Calculated properties

compound & symmetry & case & theory & remark & result \\
\hline
Ni(BrO3)2 & Pa-3 & - & r2SCAN+U & - & density 3.92 g/cm³; energy above competing phases 99 meV/atom \\
CuPt4La2Ge3 & P-4m2 & - & r2SCAN & - & density 11.6 g/cm³ \\
amorphous zirconium-titanium-silicon (56 at.% Zr, 33 at.% Ti and 11 at.% Si) & - & - & r2SCAN & a learned potential made the glass & density 5.75 g/cm³ \\
CaNi2O4 & P2/c & - & r2SCAN+U and HSE06 & - & highest polar longitudinal frequency 687 cm-1 \\
Cu2RhTi & P4/mmm & - & SG4 & - & lowest optical phonon at the zone centre (negative if imaginary) 167.1 cm⁻¹ \\
ordered BaSe0.25Te0.75 & Cmmm & +0.8% biaxial strain in the (001) plane & r2SCAN & - & lattice constant a 9.931 Å; lattice constant b 14.04 Å; lattice constant c 4.892 Å; density 4.925 g/cm³; mean distance to the nearest neighbour 3.457 Å; shortest distance from Te to its first shell of neighbours 3.486 Å \\
Sr2PdTeO6 & C2/m & - & r2SCAN & - & volume 14 Å³/atom \\
MnFe6Pt2Ni & P4mm & Cr substituting for Fe (next to 8 Fe and 4 Ni), 8.33% Cr & PBEsol & doubtful & density of states within about 0.4 eV of the Fermi level 1.114 states/eV per atom; spin polarisation near the Fermi level -18.28 %; net spin moment of the cell 20.39 μB; largest spin moment on one atom 2.779 μB \\
Ni5YB2 & Immm & - & r2SCAN & - & shear modulus 93 GPa; Young's modulus 241 GPa \\
Mg3PbRb4F12 & Im-3m & - & r2SCAN & - & energy above hull 39 meV/atom; cohesive energy 4.37 eV/atom; density 4.60 g/cm³; formation energy with spin-orbit coupling -3.275 eV/atom \\
MnCo5MgO12 & P1 & - & r2SCAN+U+rVV10 & - & elastic constant (C11) 356 GPa; elastic constant (C12) 101 GPa; elastic constant (C13) 29.0 GPa; elastic constant (C22) 351 GPa; elastic constant (C23) 28.6 GPa; elastic constant (C33) 83.6 GPa \\
Cd2Au4Ca & I4/mmm & - & r2SCAN & - & electron phonon coupling lambda 0.35; three lowest branches share of lambda 30 %; superconducting temperature 0.00 K; superconducting temperature anisotropic 0.00 K; Sommerfeld coefficient with phonon enhancement 6.5 mJ/(K² mol of formula units); states of both spins at Fermi level 0.29 per eV per atom \\